Crystal, Theory, Remark, Result
orthorhombic BaPd (010)/rhombohedral TlSbTe2 (10-14) stack, r2SCAN+rVV10, this method failed a lab check: work of separation, interface separation energy 0.92 J m⁻²
tetragonal VNi3 (001)/tetragonal ZrO2 (001) stack, r2SCAN+rVV10, this method failed a lab check: work of separation, interface separation energy 3.02 J m⁻²
tetragonal SrGa4 (103)/fcc Cu (111) stack, r2SCAN+rVV10, -, interface separation energy 2.24 J m⁻²; shortest nearest-neighbour distance across the interface 2.41 angstrom; work function of SrGa4 minus that of Cu -0.905 eV
cubic CaO (100)/cubic InAs (110) stack, r2SCAN+rVV10, -, interface separation energy 0.436 J m⁻²; shortest nearest-neighbour distance across the interface 2.24 angstrom; interface dipole -1.80 eV